First-principles data

r²SCAN+rVV10 predicts that silver nitrite (AgNO2) in #5 has a cell volume V of 101.8 Å³ and a number of formula units Z of 2.
r²SCAN predicts that Mg3Ru2PtSn3 intermetallic in #189 has a cell volume V of 159.5 Å³ and a number of atoms in the cell of 9.